Computed values

Compound, Space group, Method, Remark, Bulk over shear modulus, Longitudinal sound speed [km/s], Transverse sound speed [km/s], Mean sound speed [km/s], Debye temperature [K], Minimum lattice thermal conductivity [W/(m K)]
Sr2Ir4Ga3Ge, P-4m2, r2SCAN meta-GGA, "metallic, and in good metals electrons carry most of the heat", 3.20, 4.05, 1.90, 2.14, 239, 0.61
MgFe2NbO6, P1, r²SCAN+U, -, 2.30, 7.30, 3.83, 4.28, 577, 1.7
La2ZnIn, P4/mmm, r2SCAN meta-GGA, "metallic, and in good metals electrons carry most of the heat", 2.04, 3.49, 1.90, 2.12, 206, 0.43
LaSc4Au5, P4/mmm, r2SCAN meta-GGA, "metallic, and in good metals electrons carry most of the heat", 2.83, 3.84, 1.88, 2.11, 230, 0.56
CaMnCoSi2, I-4m2, r2SCAN meta-GGA, "metallic, and in good metals electrons carry most of the heat", 1.25, 6.41, 3.99, 4.40, 522, 1.3
Ba3MgRhO6, R-3c, r2SCAN meta-GGA, -, 2.18, 5.26, 2.81, 3.13, 376, 0.98
YRh2In, Fm-3m, r2SCAN meta-GGA, "metallic, and in good metals electrons carry most of the heat", 2.40, 4.83, 2.50, 2.80, 318, 0.80
MnFeB, Pnma, r2SCAN meta-GGA, "metallic, and in good metals electrons carry most of the heat", 1.55, 7.56, 4.45, 4.94, 693, 2.0